First-principles data

An Al atom occupying a Zr lattice site in cubic perovskite barium zirconate was studied in hybrid DFT (HSE06), where its (2+/+) level relative to the valence band maximum equals 0.36 eV, its (2+/+) level's depth below the conduction band minimum equals 4.33 eV, its (+/-) level relative to the valence band maximum equals 0.95 eV and its (+/-) level's depth below the conduction band minimum equals 3.74 eV. Within DFT (r2SCAN), the Ga-vacancy pair (Ga_Al–V_O) in α-alumina is found to have a (2+/0) level relative to the valence band maximum of 2.39 eV, a (0/-) level relative to the valence band maximum of 6.34 eV and a (-/2-) level relative to the valence band maximum of 6.63 eV. Rb on the Li site in orthorhombic Rb2Li14Pb3O14 [Immm] (site 16o at 0.23 0.34 0.13) was studied in hybrid DFT (HSE06), where its (2+/0) level relative to the valence band maximum equals 1.15 eV and its (2+/0) level's depth below the conduction band minimum equals 2.28 eV. Within hybrid DFT (HSE06), a Mg atom occupying a Zr lattice site in m-zirconia is found to have a (0/2-) level relative to the valence band maximum of 1.36 eV and a (0/2-) level's depth below the conduction band minimum of 3.85 eV. Interstitial Mo in diamond cubic Si [Fd-3m] was studied in r²SCAN with HSE06 band edges, where its (+/0) level relative to the valence band maximum equals 0.42 eV and its (+/0) level's depth below the conduction band minimum equals 0.73 eV. In experiments on Si (Fd-3m), the defect level above the valence band is 0.28 eV (single crystal, for Mo, single donor, interstitial Mo, average of several groups' results). Within hybrid DFT (HSE06), Fe on Ta's site in SrGaTaO5 [C2/c] is found to have a (2-/3-) level relative to the valence band maximum of 4.63 eV and a (2-/3-) level's depth below the conduction band minimum of 0.59 eV. Within DD-RSH-CAM, a S monovacancy in triclinic MgMo3S4 [P-1] (site 2i at 0.4 0.21 0.14) is found to have a (0/-) level relative to the valence band maximum of 1.35 eV, a (0/-) level's depth below the conduction band minimum of 0.53 eV, a (-/2-) level relative to the valence band maximum of 1.84 eV and a (-/2-) level's depth below the conduction band minimum of 0.03 eV. Within hybrid DFT (HSE06), the Ge-O pair (Ge_Y–O_i) in cubic yttrium oxide [Ia-3] (remark: Ge_Y–O_i(-1) is lower with its parts further apart) is found to have a (+/-) level relative to the valence band maximum of 2.08 eV, a (+/-) level's depth below the conduction band minimum of 3.58 eV, a (-/3-) level relative to the valence band maximum of 3.97 eV and a (-/3-) level's depth below the conduction band minimum of 1.69 eV. An Ag monovacancy in monoclinic AgCuO2 [C2/m] was studied in r²SCAN with HSE06 band edges, where its (0/-) level relative to the valence band maximum equals 0.10 eV and its (0/-) level's depth below the conduction band minimum equals 0.79 eV. Within r²SCAN with HSE06 band edges, a Si monovacancy in monoclinic Cd2Si2AsP3 [C2] (remark: further charges may be stable) is found to have a (2-/3-) level relative to the valence band maximum of 1.63 eV, a (2-/3-) level's depth below the conduction band minimum of 0.28 eV, a (3-/4-) level relative to the valence band maximum of 1.65 eV and a (3-/4-) level's depth below the conduction band minimum of 0.26 eV. Within DD-RSH-CAM, Sn on the Zn site in tetragonal Zn2SnSe4 [I-4] (site 2c at 0 0.5 0.25) (remark: further charges may be stable) is found to have a (2+/+) level relative to the valence band maximum of 1.46 eV, a (2+/+) level's depth below the conduction band minimum of 0.68 eV, a (+/0) level relative to the valence band maximum of 1.54 eV and a (+/0) level's depth below the conduction band minimum of 0.60 eV. H at an interstitial site in hexagonal chromium disilicide was studied in r²SCAN with HSE06 band edges, where its (+/0) level relative to the valence band maximum equals 0.94 eV and its (+/0) level's depth below the conduction band minimum equals 0.43 eV. Within hybrid DFT (HSE06), a Mg atom occupying a Cu lattice site in hexagonal Y3CuGeS7 [P63] is found to have a (+/-) level relative to the valence band maximum of 2.50 eV and a (+/-) level's depth below the conduction band minimum of 0.36 eV. A Cu monovacancy in stannite-type CuZn2GaS4 was studied in r²SCAN with HSE06 band edges, where its (0/-) level relative to the valence band maximum equals 0.11 eV and its (0/-) level's depth below the conduction band minimum equals 2.52 eV. Within r²SCAN with HSE06 band edges, La on Pb's site in cerussite (PbCO3) [Pnma] is found to have a (+/-) level relative to the valence band maximum of 3.81 eV and a (+/-) level's depth below the conduction band minimum of 0.82 eV. Within hybrid DFT (HSE06), W on Ta's site in BaTa2O6 [P-31m] is found to have a (+/0) level relative to the valence band maximum of 3.69 eV, a (+/0) level's depth below the conduction band minimum of 2.24 eV, a (0/-) level relative to the valence band maximum of 4.52 eV, a (0/-) level's depth below the conduction band minimum of 1.42 eV, a (-/2-) level relative to the valence band maximum of 5.21 eV and a (-/2-) level's depth below the conduction band minimum of 0.72 eV. Within DD-RSH-CAM, Ga on the Mg site in orthorhombic MgGaF5 [C2221] is found to have a (+/-) level relative to the valence band maximum of 10.28 eV and a (+/-) level's depth below the conduction band minimum of 2.57 eV. Within DD-RSH-CAM, a Mg atom occupying a Ga lattice site in monoclinic Ga2TeS2 [Cc] (site 4a at 0.15 0.41 0.48) (remark: further charges may be stable) is found to have a (+/0) level relative to the valence band maximum of 0.22 eV, a (+/0) level's depth below the conduction band minimum of 2.68 eV, a (0/-) level relative to the valence band maximum of 0.54 eV and a (0/-) level's depth below the conduction band minimum of 2.36 eV. Within DFT (r2SCAN), the Sr-Y pair (Sr_Hf–Y_Hf) in ferroelectric orthorhombic hafnium oxide (remark: the host may rearrange around Sr_Hf–Y_Hf(+1)) is found to have a (+/0) level relative to the valence band maximum of 0.04 eV. Ga on the Te site in chalcopyrite silver gallium telluride was studied in hybrid DFT (HSE06), where its (+/0) level relative to the valence band maximum equals 0.44 eV, its (+/0) level's depth below the conduction band minimum equals 0.83 eV, its (0/-) level relative to the valence band maximum equals 0.57 eV and its (0/-) level's depth below the conduction band minimum equals 0.70 eV. Bi on the Dy site in tetragonal DyBi2O4I [P4/mmm] was studied in DD-RSH-CAM (remark: further charges may be stable; 4f levels left out), where its (2+/+) level relative to the valence band maximum equals 0.05 eV, its (2+/+) level's depth below the conduction band minimum equals 2.55 eV, its (+/0) level relative to the valence band maximum equals 0.05 eV and its (+/0) level's depth below the conduction band minimum equals 2.54 eV. Zn on S's site in MgZnS2 [Pmc21] (site 2a at 0 0.17 0.39) was studied in hybrid DFT (HSE06) (remark: further charges may be stable), where its (2+/+) level relative to the valence band maximum equals 2.16 eV, its (2+/+) level's depth below the conduction band minimum equals 1.72 eV, its (+/0) level relative to the valence band maximum equals 2.62 eV, its (+/0) level's depth below the conduction band minimum equals 1.27 eV, its (0/-) level relative to the valence band maximum equals 3.44 eV and its (0/-) level's depth below the conduction band minimum equals 0.44 eV. An In monovacancy in bixbyite indium oxide was studied in hybrid DFT (HSE06), where its (0/3-) level relative to the valence band maximum equals 2.08 eV and its (0/3-) level's depth below the conduction band minimum equals 0.52 eV. A Zn monovacancy in trigonal SrZn2As2 [P-3m1] was studied in r²SCAN with HSE06 band edges, where its (0/-) level relative to the valence band maximum equals 0.01 eV, its (0/-) level's depth below the conduction band minimum equals 1.13 eV, its (-/2-) level relative to the valence band maximum equals 0.06 eV and its (-/2-) level's depth below the conduction band minimum equals 1.08 eV.